First-principles data

When KSn2F5 (I4/mmm, #139) is calculated with r2SCAN+rVV10, the net moment is 0.00 μB/formula unit.
When MnSnSb (Fddd) is calculated with PBE, the total magnetic moment per formula unit is 2.66 μ_B.
When Sr7AgTi6Ir2O24 (P1, #1) is calculated with HSE06, the magnetic moment per formula unit is 3.00 μB.
We ran r²SCAN on LiSm2FeO6 (P2_1/c, #14) (remark: 4f moments left out) and found that its total magnetic moment is 0.00 μB per formula unit.
When RuIrBe2GaGe (P4mm, #99) is calculated with r²SCAN, the magnetic moment per formula unit is 0.00 μB.
We ran r²SCAN on Sc2ZrB4H2 (R-3m) and found that its net moment per formula unit is 0.00 μB.
We ran r²SCAN on NaLi2H3 (Cmc21) and found that its total magnetic moment per formula unit is 0.00 μ_B.
When Bi2Ni2Co6Sn11Te11 (P-1, #2) is calculated with r²SCAN (remark: the magnetic order is undecided), the net magnetic moment is 0.00 μB per formula unit.